DFT results

Compound	Symmetry	Method	Remark	Result
monoclinic In$_7$La$_3$Pt$_4$	C2/m	r²SCAN	-	unit cell volume (Z = 2) 649.0 Å³
tetragonal Hg$_2$V	I4/mmm	GGA-PBEsol	-	unit-cell volume (Z = 2) 107.0 Å³; volume per atom 17.83 Å³
cubic AgCuP	F-43m	r²SCAN	-	conventional cell volume 192.8 Å³; number of formula units Z 4
hexagonal CuLuO$_2$	P6$_3$/mmc	r²SCAN	-	volume of the unit cell 115.7 Å³; number of formula units Z 2; volume per atom 14.47 Å³
monoclinic BeF$_6$Mn$_2$	C2/c	r²SCAN+U	-	cell volume V 410.0 Å³; number of atoms in the cell 36
rhombohedral AlGaO$_6$Sc$_2$	R3	GGA-PBE	-	unit cell volume (hexagonal axes) 320.5 Å³; number of formula units Z 3
trigonal Ca$_2$O$_3$Sr	P-3m1	r²SCAN	-	unit cell volume 89.22 Å³; number of atoms in the cell 6
MoRu5	P-62m	LAK	-	volume of the conventional unit cell 86.49 Å³; number of formula units Z 1
trigonal Cu$_3$Se$_4$	P-3m1	r²SCAN+rVV10	-	cell volume 140.0 Å³; number of formula units Z 1
tetragonal Ni$_3$PtTa$_8$	P422	EAM (force field)	-	cell volume (Z = 1) 192.0 Å³
monoclinic RbCe(SO$_4$)$_2$·H$_2$O	P2$_1$/c	r²SCAN+U	-	unit cell volume 814.2 Å³; number of formula units Z 4
orthorhombic AgS$_4$ScSn	Imma	HISS	-	unit cell volume (28 atoms) 617.7 Å³; volume per atom 22.06 Å³
CuCNS	P63mc	SevenNet-l3i5 (machine-learned potential)	-	unit-cell volume (8 atoms) 140.0 Å³
face-centered cubic platinum	-	WC	-	cell volume V (4 atoms) 60.61 Å³
tetragonal AgAuCs$_2$F$_6$	I4/mmm	HSE	-	unit cell volume (Z = 2) 409.2 Å³
triclinic F$_{23}$LiOV$_6$	P1	r²SCAN+U+rVV10	-	unit-cell volume 376.0 Å³; number of formula units Z 1
monoclinic Cl$_3$Si	C2/m	rev-vdW-DF2	-	unit-cell volume (Z = 4) 454.1 Å³
B33 HfPt	Cmcm	r²SCAN	-	conventional cell volume 149.3 Å³; number of atoms in the cell 8
monoclinic HgSe$_2$Te	C2/m	HSE06+D3	-	unit cell volume 223.2 Å³; number of atoms in the cell 8
monoclinic C$_4$Ta$_3$Zr	C2/m	GGA-PBEsol	-	volume of the conventional unit cell 362.9 Å³; number of atoms in the cell 32
orthorhombic CoMnPd$_2$	Pmmm	AM05	-	cell volume 53.25 Å³; number of formula units Z 1; volume per atom 13.31 Å³
monoclinic GeO$_5$Sc$_2$	C2/c	SG4	-	volume of the conventional unit cell 1213 Å³; number of atoms in the cell 96
tetragonal Fe$_2$IrZn	P4/mmm	BEEF-vdW	-	cell volume V 53.33 Å³; number of formula units Z 1
rhombohedral ordered MnS$_{0.4}$Te$_{0.6}$	R3m	r²SCAN	not the ground state	cell volume V (hexagonal axes) 842.8 Å³; number of atoms in the cell 30